Computed values

PBEsol+SOC predicts that YIr3B2 (P6/mmm) has a ħω_ph at 50% of cumulative ρ(77 K) of 7.0 meV.

r2SCAN meta-GGA gives Mg2Ni3Al (R-3m) a ħω_ph at 50% of cumulative ρ(77 K) of 20 meV.

r2SCAN meta-GGA gives Heusler GaZrNi2 (Fm-3m) a ħω_ph at 50% of cumulative ρ(77 K) of 5.0 meV.

r2SCAN meta-GGA gives Pt4MgLa (F-43m) a ħω_ph at 50% of cumulative ρ(77 K) of 5.6 meV.

r2SCAN meta-GGA predicts that L10 AuAg has a ħω_ph at 50% of cumulative ρ(77 K) of 9.5 meV.

PBEsol+SOC gives tetragonal WB a ħω_ph at 50% of cumulative ρ(77 K) of 17 meV.

PBEsol+SOC gives CuNiSb2 (P-3m1) a ħω_ph at 50% of cumulative ρ(77 K) of 12 meV.

r2SCAN meta-GGA predicts that MgLaSi2 (I4_1/amd) has a ħω_ph at 50% of cumulative ρ(77 K) of 18 meV.

r2SCAN meta-GGA predicts that Pd5Ba (P6/mmm) has a ħω_ph at 50% of cumulative ρ(77 K) of 8.9 meV.

PBEsol+SOC predicts that PtNiSi2 (P2_1/m) has a ħω_ph at 50% of cumulative ρ(77 K) of 14 meV.

r2SCAN meta-GGA predicts that NiSi (Pmmn) has a ħω_ph at 50% of cumulative ρ(77 K) of 15 meV.

r2SCAN meta-GGA predicts that Nb10Si6C (P-31m) has a ħω_ph at 50% of cumulative ρ(77 K) of 19 meV.

r2SCAN meta-GGA predicts that ZnRu2Sc3 (P4/mmm) has a ħω_ph at 50% of cumulative ρ(77 K) of 12 meV.

r2SCAN meta-GGA gives InPdY (P-62m) a ħω_ph at 50% of cumulative ρ(77 K) of 11 meV.

r2SCAN meta-GGA predicts that ZnPt3Ca2 (R-3m) has a ħω_ph at 50% of cumulative ρ(77 K) of 10 meV.

PBEsol+SOC predicts that MAX-phase GaTa2C has a ħω_ph at 50% of cumulative ρ(77 K) of 16 meV.